Compound  Symmetry  Method  net magnetic moment μ [μB per atom]
NbGaCl₇  Immm, #71  r²SCAN+D4  0.00
Nb4O5  Cmmm  PBE  0.00
Lu3H2Br4  P-3m1  r²SCAN+rVV10  0.00
BaTe₂O₅  P2/c, #13  r2SCAN  0.00